Computed values

compound & symmetry & method & result \\
\hline
GaIn$_{3}$Te$_{2}$Se$_{2}$ & No. 8 & PBE+D3(BJ) & cell volume (16 atoms) 493.7 Å³ \\
Na$_{3}$VO$_{4}$·3H$_{2}$O & No. 146 & r2SCAN meta-GGA & volume of the unit cell (hexagonal axes) 475.3 Å³; number of formula units Z 3; volume per atom 9.320 Å³ \\
ZnMgS$_{2}$ & No. 26 & rMS-RPBEl & cell volume (8 atoms) 174.2 Å³ \\
MoP$_{2}$ & No. 36 & SOGGA11 & unit cell volume (12 atoms) 177.0 Å³; volume per atom 14.75 Å³ \\
Ta$_{3}$MgH$_{4}$ & No. 10 & r2SCAN meta-GGA & volume of the conventional unit cell 84.40 Å³; number of atoms in the cell 8 \\
Zn$_{3}$V & No. 221 & DFT (PBE) & unit cell volume (4 atoms) 55.60 Å³; volume per atom 13.90 Å³ \\
Cu2In4SbAsTe4 & C222 & HSE06 hybrid DFT & volume of the unit cell (Z = 2) 743.5 Å³ \\
Pt3Cu5 & Cmmm & SevenNet-l3i5 (machine-learned potential) & volume of the conventional unit cell (Z = 2) 214.2 Å³ \\
NiFe$_{2}$Mn & No. 99 & PET-OMat-S (machine-learned potential) & volume of the conventional unit cell 43.14 Å³; number of atoms in the cell 4; volume per atom 10.79 Å³ \\
CoPO$_{4}$ & No. 33 & r²SCAN+U & cell volume V (24 atoms) 389.5 Å³ \\
WRb$_{2}$ClI$_{2}$Br$_{3}$ & No. 42 & DFT (PBEsol) & unit cell volume 1190 Å³; number of atoms in the cell 36 \\
K5AlS4 & I222 & r2SCAN meta-GGA & conventional cell volume 636.0 Å³; number of formula units Z 2 \\
V$_{2}$SiSb$_{3}$ & No. 115 & r2SCAN meta-GGA & unit cell volume 111.0 Å³; number of formula units Z 1 \\
L21 Zn$_{2}$AgAu & - & r2SCAN meta-GGA & volume of the unit cell (16 atoms) 248.0 Å³ \\
RuSiP$_{3}$ & No. 2 & r2SCAN meta-GGA & unit cell volume (10 atoms) 160.0 Å³; volume per atom 16.00 Å³ \\
WNiCa$_{2}$O$_{6}$ & No. 225 & r²SCAN+U & cell volume 471.2 Å³; number of formula units Z 4 \\
Ti$_{2}$SnBa$_{3}$O$_{9}$ & No. 123 & MACE-MPA-0 (machine-learned potential) & unit-cell volume (15 atoms) 203.9 Å³ \\
Cu$_{2}$TaTi & No. 187 & r²SCAN+SOC & cell volume 59.11 Å³; number of atoms in the cell 4; volume per atom 14.78 Å³ \\
NiMgLi$_{3}$O$_{2}$F$_{3}$ & No. 107 & r2SCAN meta-GGA & conventional cell volume 171.8 Å³; number of formula units Z 2 \\
Fe$_{13}$Re$_{3}$ & No. 38 & r2SCAN meta-GGA & conventional cell volume (Z = 2) 391.0 Å³ \\
IrYPO & No. 129 & DFT (PBEsol) & volume of the conventional unit cell (Z = 2) 121.6 Å³; volume per atom 15.20 Å³ \\
TiSrO$_{3}$ & No. 74 & vdW-DF2 & cell volume V 254.4 Å³; number of atoms in the cell 20; volume per atom 12.72 Å³ \\
SiGe & No. 91 & HSE06 hybrid DFT & unit cell volume (8 atoms) 170.7 Å³ \\
GaCoLaN & No. 129 & r2SCAN meta-GGA & volume of the unit cell 129.4 Å³; number of formula units Z 2 \\